First-principles data

Ca4C3S in R3m; r²SCAN+rVV10; energy above hull: 101 meV/atom; cohesive energy: 5.09 eV/atom; density: 2.23 g/cm³
orthorhombic SrAu2 (001) in Imma, top layer 2 Au, then Sr; r²SCAN; outer atoms move out from slab middle (Au): -0.09 Å
tetragonal CaMg2Pd9 in P4/mmm, Pb_Mg, 1 in 4; SCAN; density of states within about 0.4 eV of the Fermi level: 0.762 states/eV per atom
monoclinic Ag2CdSnSe3S in Pc; r²SCAN+rVV10; magnetic moment: 0.00 μB/atom